Computed values

We ran RPA, on RPBE's structures on the (011) facet of Cu6LaPd6 in Immm, #71 and found that its adsorption energy ΔE_ads of H at the random-phase approximation (RPA) level is -0.34 eV, its RPA adsorption energy of CO is -0.99 eV and its adsorption energy difference (H minus CO) in the random phase approximation is 0.65 eV.